{"formula": "TlReS4", "sg": "I4_1/amd", "xc": "PET-OMAD-S (machine-learned potential)", "volume of the conventional unit cell (Z = 4) [Å³]": 680.0, "volume per atom [Å³]": 28.33}
{"formula": "BiTaO4", "sg": "Cm", "xc": "r2SCAN", "volume of the conventional unit cell [Å³]": 183.2, "number of formula units Z": 2}
{"formula": "Nb2RuMo", "sg": "C2/m", "xc": "HSE06", "volume of the conventional unit cell (8 atoms) [Å³]": 127.6}
{"formula": "In2AlP3", "sg": "P3m1", "xc": "GFN1-xTB (tight binding)", "volume of the conventional unit cell [Å³]": 147.7, "number of formula units Z": 1}
{"formula": "GaAl4P5", "sg": "I-4", "xc": "PBEsol", "volume of the conventional unit cell [Å³]": 408.0, "number of formula units Z": 2}
{"formula": "W", "xc": "PBEsol", "volume of the conventional unit cell [Å³]": 31.37, "number of atoms in the cell": 2}
{"formula": "TlNaBi2Ti4O12", "sg": "Amm2", "xc": "HSE06", "volume of the conventional unit cell [Å³]": 541.1, "number of atoms in the cell": 40}
{"formula": "MnFeCo2", "sg": "Fm-3m", "xc": "r2SCAN", "volume of the conventional unit cell [Å³]": 183.7, "number of formula units Z": 4}
{"formula": "Dy2Si2O7", "sg": "C2/m", "xc": "HSE06", "volume of the conventional unit cell [Å³]": 289.5, "number of atoms in the cell": 22}
{"formula": "HfIrRhNi", "sg": "Pmmm", "xc": "PBEsol", "volume of the conventional unit cell (4 atoms) [Å³]": 56.81}
{"formula": "NbSiSb", "sg": "P4/nmm", "xc": "r2SCAN", "volume of the conventional unit cell (6 atoms) [Å³]": 109.7}
{"formula": "YWN3", "sg": "Ama2", "xc": "r2SCAN", "volume of the conventional unit cell [Å³]": 295.9, "number of atoms in the cell": 20}
{"formula": "MgGeN2", "sg": "R3m", "xc": "SCAN", "volume of the conventional unit cell (hexagonal axes, Z = 3) [Å³]": 143.7, "volume per atom [Å³]": 11.98}
{"formula": "Mn2W7", "sg": "P-3m1", "xc": "PBEsol", "volume of the conventional unit cell (9 atoms) [Å³]": 132.6}
{"formula": "CsCd4As3", "sg": "P4/mmm", "xc": "HSE06", "volume of the conventional unit cell [Å³]": 227.4, "number of formula units Z": 1, "volume per atom [Å³]": 28.43}
{"formula": "TiVB3", "sg": "Pmma", "xc": "r2SCAN", "volume of the conventional unit cell (Z = 4) [Å³]": 173.8}
{"formula": "Na2TlVSe4", "sg": "I-42m", "xc": "r²SCAN+rVV10", "volume of the conventional unit cell [Å³]": 411.2, "number of atoms in the cell": 16, "volume per atom [Å³]": 25.70}
{"formula": "zincblende AlP", "xc": "PBE", "volume of the conventional unit cell [Å³]": 166.9, "number of atoms in the cell": 8}
{"formula": "MnFe6", "sg": "C2/m", "xc": "MACE-MPA-0 (machine-learned potential)", "remark": "not the ground state", "volume of the conventional unit cell (Z = 2) [Å³]": 151.5}
{"formula": "Sr2LuWO6", "sg": "C2/m", "xc": "HSE12", "volume of the conventional unit cell (Z = 2) [Å³]": 270.8}
{"formula": "CaY4", "sg": "I4/m", "xc": "PET-OMAD-S (machine-learned potential)", "volume of the conventional unit cell [Å³]": 321.8, "number of formula units Z": 2}
{"formula": "LiNd2AgBi4", "sg": "P-4m2", "xc": "PBE", "volume of the conventional unit cell (Z = 1) [Å³]": 223.9, "volume per atom [Å³]": 27.99}
{"formula": "Lu3O3SCl", "sg": "R-3m", "xc": "r²SCAN+rVV10", "volume of the conventional unit cell (hexagonal axes) [Å³]": 781.9, "number of atoms in the cell": 48}
{"formula": "TiAl3", "sg": "Fmmm", "xc": "LDA", "volume of the conventional unit cell (Z = 4) [Å³]": 242.6}